Computed values

Q: What does r²SCAN give for orthorhombic Zn2NiSc3 in Cmmm, orthorhombic?
A: The cell volume V (Z = 2) is 209.4 Å³.

Task: estimate the MACE-MPA-0 (machine-learned potential) result for rhombohedral GaInS3 in R-3, rhombohedral.
Answer: unit cell volume (hexagonal axes, Z = 6) 620.0 Å³

Q: What does PBEsol give for tetragonal ordered Sn0.8Ge0.1Si0.1 in I-4, tetragonal?
A: The unit cell volume is 637.2 Å³, the number of atoms in the cell is 20 and the volume per atom is 31.86 Å³.

Task: estimate the r²SCAN result for CoMn5S8 in F-43m.
Answer: conventional cell volume (Z = 4) 1009 Å³

Q: What does PBE give for hexagonal titanium dioxide (TiO2) in P6_222, hexagonal?
A: The unit cell volume is 181.8 Å³, the number of formula units Z is 3 and the volume per atom is 20.20 Å³.

Q: What does r²SCAN give for triclinic SnK2O2 in P-1, triclinic?
A: The cell volume (Z = 4) is 436.0 Å³.

Task: estimate the optB88-vdW result for hexagonal ZrSSe in P6_3mc, hexagonal.
Answer: cell volume V (6 atoms) 145.7 Å³

Task: estimate the r²SCAN result for Pd12In3Al in P4/mmm.
Answer: unit cell volume (16 atoms) 249.9 Å³

Q: What does SevenNet-0 (machine-learned potential) give for Os5Ru4As6 in R3?
A: The unit cell volume (hexagonal axes, Z = 3) is 718.4 Å³.

Q: What does optB86b-vdW give for cubic InCoIrSc in F-43m, cubic?
A: The unit cell volume is 251.9 Å³ and the number of atoms in the cell is 16.

Q: What does PET-MAD-S 1.6 (machine-learned potential) give for orthorhombic Zr2Ag in Fmmm, orthorhombic?
A: The unit cell volume (12 atoms) is 256.9 Å³.

Task: estimate the r²SCAN result for monoclinic Ag2NaPd3O6 in P2/m, monoclinic.
Answer: conventional cell volume 161.4 Å³ and number of formula units Z 1

Task: estimate the PBE result for full-Heusler SnMnPd2.
Answer: unit cell volume 265.1 Å³ and number of formula units Z 4

Q: What does PBEsol give for tetragonal Zn2Ag3Ta in P4/mmm, tetragonal?
A: The cell volume V (Z = 1) is 94.45 Å³ and the volume per atom is 15.74 Å³.

Q: What does revTPSS give for Pd3Sn in P63/mmc?
A: The conventional cell volume is 125.2 Å³ and the number of formula units Z is 2.

Task: estimate the PBE result for TaNbCN in Pmn21.
Answer: cell volume V (8 atoms) 89.94 Å³

Q: What does EAM (force field) give for L12 Pd3Fe?
A: The unit-cell volume (Z = 1) is 56.13 Å³.

Q: What does r²SCAN give for FrMgPO4·6H2O in F-43m?
A: The cell volume V (Z = 4) is 1010 Å³.

Task: estimate the MACE-MPA-0 (machine-learned potential) result for CuSO4 in I-4 (remark: doubtful: it relaxed to a cell whose proportions differ from the given one's by over 8%).
Answer: volume of the conventional unit cell 173.0 Å³ and number of atoms in the cell 12

Q: What does PBEsol give for hexagonal TiPbN2 in P-6m2, hexagonal?
A: The unit cell volume is 60.40 Å³ and the number of atoms in the cell is 4.

Q: What does MACE-MPA-0 (machine-learned potential) give for tetragonal CaBaF4 in P4/mmm, tetragonal?
A: The unit cell volume is 104.0 Å³, the number of formula units Z is 1 and the volume per atom is 17.34 Å³.

Task: estimate the r²SCAN result for trigonal In4Li5 in P-3m1, trigonal.
Answer: volume of the unit cell (Z = 1) 173.5 Å³

Task: estimate the PBEsol result for trigonal Zn3Cd3Mg2O8 in P3m1, trigonal.
Answer: unit cell volume (16 atoms) 214.8 Å³

Q: What does PET-OMAD-S (machine-learned potential) give for rhombohedral WLuAs3 in R-3c, rhombohedral?
A: The conventional cell volume (hexagonal axes) is 613.6 Å³, the number of atoms in the cell is 30 and the volume per atom is 20.45 Å³.

Q: What does r²SCAN give for cubic CaLi2Si in Fm-3m, cubic?
A: The unit cell volume is 281.8 Å³ and the number of atoms in the cell is 16.

Task: estimate the PBE result for hexagonal CuRh in P-6m2, hexagonal.
Answer: cell volume (Z = 1) 26.66 Å³

Task: estimate the PBEsol result for monoclinic NiSr2BaS4 in C2/c, monoclinic (remark: not the ground state).
Answer: volume of the conventional unit cell (Z = 4) 797.6 Å³ and volume per atom 24.92 Å³

Q: What does HSE06 give for alpha-ZrSi in Pnma?
A: The cell volume V is 139.9 Å³ and the number of formula units Z is 4.

Task: estimate the r²SCAN+rVV10 result for CuHg2GaTe4 in I-42m.
Answer: unit cell volume (Z = 2) 489.8 Å³

Task: estimate the r²SCAN+rVV10 result for tetragonal ZnCdHg2Se4 in I-42m, tetragonal.
Answer: unit cell volume 432.3 Å³ and number of atoms in the cell 16

Task: estimate the AM05 result for orthorhombic WNbO4 in Cmmm, orthorhombic.
Answer: unit cell volume (12 atoms) 136.1 Å³

Task: estimate the HSEsol result for half-Heusler MgLiP in F-43m, cubic.
Answer: unit-cell volume (Z = 4) 211.3 Å³ and volume per atom 17.61 Å³